Within DFT (r2SCAN), O4RuZn in P2/c, monoclinic is found to have a net spin moment of 0.00 μB per atom.
Cu2O4Ta in P4122, tetragonal was studied in DFT (r2SCAN), where its net spin moment equals 0.14 μB per atom.